Crystal, Symmetry, System, Theory, AMSET thermopower at n = 10¹⁹ cm⁻³ and T = 900 K [μV K⁻¹], Maximum n-type power factor at 900 K (AMSET) [μW/(cm K²)], "AMSET-calculated best-axis power factor (PF) at 900 K, maximized over electron concentration [μW/(cm K²)]", "Thermoelectric power factor (PF) anisotropy ratio, best/worst axis, with electron doping optimised for the best axis (AMSET, T = 900 K)", "zT_max (n-type, 900 K, assumed κ_lat)"
ZnBeTe2, I-42d, "temperature: 900, bands: hse06, carriers: electrons, doping: 19", "AMSET without the carriers' screening of phonons (r2SCAN's bands fitted to HSE06's, with spin-orbit coupling)", -467, 51.4, 56.2, 1.3, 1.37